DFT results

tungsten manganese boride W₂MnB₂ (P4/mbm, no. 127); r2SCAN; degree of elongation of the equilibrium particle shape: 1.05; equilibrium crystal shape (ECS) flatness: 1; Wulff area fraction of the main facet family: 32 %; ⟨γ⟩_Wulff: 3.27 J/m²; energy of formation of a 5 nm nanocrystal: -0.160 eV per atom; Wulff shape sphericity Ψ: 0.96
rhenium pentabromide (P1̄, no. 2); r2SCAN+rVV10; rhenium 5d occupation number per atom: 5.1; rhenium 5d band centre (filled states only, Fermi level at zero): -3.55 eV; bromine 4p occupation number per atom: 5.2; bromine 4p band centre (filled states only, Fermi level at zero): -2.74 eV
SnGe3Si2N8 (R3m); r2SCAN; volume per atom: 9.9 Å3/atom
potassium copper fluoride KCu₃F₉ (Amm2, no. 38); r2SCAN; electric field gradient Vzz at K: 0.73 ×10²¹ V/m²; (Vxx − Vyy)/Vzz at the K site: 0.12; abs(CQ) for K: 1.06 MHz; highest NQR transition frequency for K: 0.530 MHz